BaMgZnIn$_2$ (I$\bar{4}$m2) by DFT (r2SCAN) → cell volume (10 atoms) 277.4 Å³
TiMo (Cmmm) by DFT (r2SCAN) → cell volume 63.41 Å³, number of atoms in the cell 4, volume per atom 15.85 Å³